crystal; symmetry; observed; method; remark; result
YScMg6; P-6m2; -; r²SCAN; metallic, and in good metals electrons carry most of the heat; "ratio of bulk to shear moduli (K/G) 2.07; P-wave velocity VP 5.45 km/s; transverse sound velocity 2.96 km/s; mean acoustic wave velocity 3.30 km/s; Debye temperature TD 341 K; minimum lattice thermal conductivity 0.76 W/m-K"
akimotoite (MgSiO3); R-3; "shear modulus = 132 GPa (akimotoite), Poisson's ratio = 0.24 (akimotoite), C11 = 472 GPa (ilmenite structure, 298 K), C12 = 168 GPa (ilmenite, single crystal), C13 = 70 GPa (ilmenite, single crystal); MgSiO3 (phase not stated): Young's modulus = 90 GPa (ceramic)"; optB86b-vdW; -; "aggregate shear modulus 125 GPa; isotropic modulus of elasticity E 309 GPa; Poisson's ratio (polycrystalline average) 0.240; c11 432 GPa; c12 143 GPa; c13 76.6 GPa"